DFT results

r²SCAN predicts that LiSbS$_{2}$ in Fdd2, No. 43 has a volume of 21.0 Å³ per atom.

r²SCAN predicts that Mn$_{3}$FeN in P4/mmm, No. 123 has a volume of 11.9 Å³ per atom.

r2SCAN+U+rVV10 predicts that Mn4NCl5 in C2/m has a calculated least direct gap of 3.07 eV.

Experimentally, unstrained KNbO3 (orthorhombic, Amm2) has a thermal conductivity of 4 W/(m K). GGA-PBEsol gives rhombohedral potassium niobate (uniaxial strain ε = +0.5% along [0001]) a lowest optical phonon at the zone centre (negative if imaginary) of 178.0 cm⁻¹, a mean lattice thermal conductivity at 300 K of 8.119 W/(m K), a lattice thermal conductivity across the c axis at 300 K of 8.287 W/(m K), a lattice thermal conductivity along the c axis at 300 K of 7.783 W/(m K) and a mean lattice thermal conductivity at 300 K with a single isotope of each element of 8.166 W/(m K).

r2SCAN+rVV10 predicts that Ge$_{2}$SiH in P-1, No. 2 has a calculated band gap of 0.79 eV.

PET-OMAD-S (machine-learned potential) gives ScInN$_{2}$ in R-3m, No. 166 a shear modulus (Hill average) of 102.8 GPa, a Young's modulus (Hill average) of 258.6 GPa, an elastic constant C11 of 353.4 GPa, an elastic constant C12 of 110.0 GPa, an elastic constant C13 of 87.65 GPa and an elastic constant C33 of 328.9 GPa.

r2SCAN+D3(BJ) gives a neutral Te antisite on the Se site (TeSe) (site 4 of 6) in HfTaSe$_{3}$Te in Pm, No. 6 (24-site supercell) a mean outward shift of the defect site's first shell of neighbours of 0.056 Å and a largest shift of a host atom of 0.071 Å.

GGA-PBE gives CsAlCr$_{2}$Se$_{4}$ in F222, No. 22 a density of 3.74 g/cm³, an energy above competing phases of 101 meV/atom and a cohesive energy of 3.56 eV/atom.

r2SCAN+rVV10 predicts that Li$_{5}$Yb$_{2}$Bi$_{2}$As in I4mm, No. 107 has a density of 6.95 g/cm³, a cohesive energy of 2.91 eV/atom and a states at Fermi level of 0.084 per eV per atom.

GGA-PBE gives aluminum antimonate in P2$_{1}$/c, No. 14 a density of 5.52 g/cm³ and a cohesive energy of 5.13 eV/atom.

GGA-PBEsol predicts that LiTi3N4 in Cmmm has a rise of pressure for each kelvin at fixed volume and 300 K by PBEsol of 6.66 MPa/K.

r2SCAN+rVV10 gives TiCuGaSi in Pmmm, No. 47 an energy of formation of -0.38 eV per atom.